Calculated properties

[r2SCAN+rVV10] monoclinic Zn3NiS5 (P21): largest atomic moment = 1.22 μB, magnetisation = 0.00 T, size of the spin polarisation at Fermi level = 4 %, lead of parallel spins over the best other order = -81 meV per magnetic atom
[r2SCAN+U] triclinic Li6CuB4O10 (P-1): energy above hull = 6 meV/atom, density = 2.58 g/cm³